Compound, Space group, Method, Result
ordered Mg0.9375Hg0.0625Ge0.5Si0.5N2, P1, r²SCANh, unit-cell volume (64 atoms) 713.0 Å³
LaNiSnGe, Cmcm, DFT-PBEsol, unit cell volume (Z = 4) 334.3 Å³
CaCd2Si2I6F8, P-3, DFT (r2SCAN), unit cell volume 576.5 Å³; number of atoms in the cell 19; volume per atom 30.34 Å³
LiZn2AlO4, I-42m, DFT-PBEsol, cell volume V (16 atoms) 174.3 Å³; volume per atom 10.90 Å³
SrCaZnAs2, Cmc21, hybrid DFT (HSE06), unit cell volume 506.2 Å³; number of atoms in the cell 20; volume per atom 25.31 Å³
LaAg3Al2, P6/mmm, DFT (r2SCAN), volume of the conventional unit cell (Z = 1) 121.3 Å³; volume per atom 20.22 Å³
TiCoB, Cmcm, DFT-PBEsol, cell volume 123.4 Å³; number of formula units Z 4
NiSbAsO4, Pmc21, r²SCAN+U, cell volume V (Z = 4) 402.1 Å³
A15 Mo3Ir, -, PET-OMAD-S (machine-learned potential), cell volume 120.4 Å³; number of formula units Z 2; volume per atom 15.06 Å³
IrNiSi2, Pmn21, DFT-PBEsol, unit cell volume (Z = 2) 105.2 Å³
CuBiS2, R-3m, DFT (r2SCAN), "unit cell volume (hexagonal axes, 12 atoms) 325.8 Å³"
LaNi4Ge, Cmmm, DFT (r2SCAN), unit cell volume (Z = 2) 174.5 Å³; volume per atom 14.54 Å³